InSe (Pnnm), temperature: 600, bands: hse06, carriers: electrons, doping: 19 by AMSET without the carriers' screening of phonons (r²SCAN's bands fitted to HSE06's, with spin-orbit coupling) => Seebeck coefficient calculated with AMSET at 600 K and an electron concentration of 10¹⁹ cm⁻³ -271 uV/K, (S²σ)_max (n-type, T = 600 K, AMSET) 13.1 μW/(cm K²), n-type PF_max at 600 K (AMSET, best axis) 25.4 μW/(cm K²), n-type power factor anisotropy at 600 K (AMSET, best-axis peak over worst-axis value at the same doping) 3.8, ZT at optimal n-type doping (T = 600 K, assumed κ$_L$) 0.47
MgCu$_2$SiTe$_4$ (I$\bar{4}$2m, no. 121), temperature: 600, bands: hse06, carriers: electrons, doping: 19 by AMSET without the carriers' screening of phonons (r²SCAN's bands fitted to HSE06's, with spin-orbit coupling) => Seebeck coefficient calculated with AMSET at 600 K and an electron concentration of 10¹⁹ cm⁻³ -323 uV/K